First-principles data

We ran r2SCAN on Zr5Si2Sb2 [Cmce] and found that its stiffness coefficient c11 is 206 GPa, its stiffness coefficient c12 is 83.1 GPa, its stiffness coefficient c13 is 73.4 GPa, its stiffness coefficient c22 is 221 GPa, its stiffness coefficient c23 is 54.3 GPa and its stiffness coefficient c33 is 220 GPa. When Sn2TiAs4 [I4/mmm] is calculated with r2SCAN+rVV10 (remark: the magnetic order is undecided), the magnetization M is 0.04 μB/atom.